LiPtH in P4/mmm was studied in PET-OMat-S (machine-learned potential), where its formation energy from the elements equals -0.44 eV/atom. Ni4CaAsP2 in #123 was studied in PET-OMat-S (machine-learned potential), where its formation energy from the elements equals -0.62 eV/atom. Ag2Li2SeTe in #187 was studied in N12, where its formation energy from the elements equals -0.38 eV/atom. Within r2SCAN+D3(BJ), MgCsRbBr2Cl2 in #107 (remark: doubtful: it includes the strain energy of another functional's geometry) is found to have a formation energy from the elements of -2.23 eV/atom. Within r2SCAN meta-GGA, Y2NOCl in P3m1 is found to have a formation energy from the elements of -2.81 eV/atom. Within r2SCAN meta-GGA, Y2Zn3Al in Fmmm is found to have a formation energy from the elements of -0.48 eV/atom. Within r2SCAN meta-GGA, In2CdHg in #123 is found to have a formation energy from the elements of 0.03 eV/atom. Mg3TaPd12 in P4/mmm was studied in r2SCAN meta-GGA, where its formation energy from the elements equals -0.49 eV/atom. Hf4MoS8Te2 in P3m1 was studied in r2SCAN+rVV10, where its formation energy from the elements equals -1.47 eV/atom. Al3PBiSb in #156 was studied in HSE06 hybrid DFT, where its formation energy from the elements equals -0.25 eV/atom. A substitutionally disordered alloy of ZrFeP0.25Si0.75 in #62 was studied in r2SCAN meta-GGA, where its formation energy from the elements equals -0.78 eV/atom. Ti3O2N2 in #47 was studied in r2SCAN meta-GGA, where its formation energy from the elements equals -2.44 eV/atom. Within r2SCAN meta-GGA, Nb13Ge3 in #202 is found to have a formation energy from the elements of -0.29 eV/atom. Li5Hg4Pb in P4/mmm was studied in r2SCAN meta-GGA, where its formation energy from the elements equals -0.36 eV/atom. Al2NdLaO6 in #121 was studied in r2SCAN meta-GGA, where its formation energy from the elements equals -3.59 eV/atom. Within SevenNet-l3i5 (machine-learned potential), K2CdFCl3 in Immm is found to have a formation energy from the elements of -1.87 eV/atom.